formula, space group, case, method, remark, result
PtGeSe3, C2/m, electrons, r²SCAN with spin–orbit coupling, "The undoped crystal's own electrons and holes change the coefficient by 10 μV/K or more up to 10¹⁸ per cm³ at 900 K, and the second set's often at heavier doping and lower temperature too. Those values hang on the gap, and on giving electrons and holes the same relaxation time. r2SCAN usually makes a gap too narrow. HSE06 gives these bands a gap of 1.34 eV", Seebeck coefficient at 900 K (doping 1e+18 per cm³) -461 μV/K; Seebeck coefficient at 900 K (doping 1e+19 per cm³) -342 μV/K; Seebeck coefficient at 900 K (doping 1e+20 per cm³) -178 μV/K; Seebeck coefficient at 900 K (doping 1e+21 per cm³) -101 μV/K
MgRuIrGe, "F-43m, no. 216", "Li_Mg, 1 out of 8", optB88-vdW, -, density of states within about 0.4 eV of the Fermi level 0.501 states/eV per atom
NiCu4Au5, "P4/mmm, no. 123", -, r²SCAN, -, mean Bader basin volume (Ni) 10.7 Å³; mean Bader basin volume (Cu) 10.9 Å³; mean Bader basin volume (Au) 17.9 Å³
MgCl2, -, "two-dimensional crystal, biaxial in-plane strain ε = +1%", GGA-PBEsol, -, lowest optical phonon at the zone centre (negative if imaginary) 153.8 cm⁻¹